[HSE06 hybrid DFT] Zr2TeSe3 (space group #9): computed band gap of the monolayer = 0.79 eV
[r²SCAN+rVV10] ZrGeTe3Se (space group Cmc21): computed band gap of the monolayer = 1.15 eV, computed monolayer direct band gap = 1.20 eV, computed monolayer band gap with spin-orbit coupling = 1.06 eV
[HSE06 hybrid DFT] C14H24N6Rb2 (space group #2): computed band gap of the monolayer = 1.44 eV